| compound | space group | functional | remark | total spin moment [μB/formula unit] |
|---|---|---|---|---|
| Sr2NiNbO6 | Fm-3m | r²SCAN | other calculations of this phase find no net moment | 1.0 |